Simulation summary

Pt2GeO6 [No. 12], p-type transport by r2SCAN + spin-orbit coupling => absolute Seebeck coefficient S(T = 900 K) at doping level N = 1e+18 cm⁻³ 809 μV K⁻¹, absolute Seebeck coefficient S(T = 900 K) at doping level N = 1e+19 cm⁻³ 611 μV K⁻¹, absolute Seebeck coefficient S(T = 900 K) at doping level N = 1e+20 cm⁻³ 412 μV K⁻¹, absolute Seebeck coefficient S(T = 900 K) at doping level N = 1e+21 cm⁻³ 215 μV K⁻¹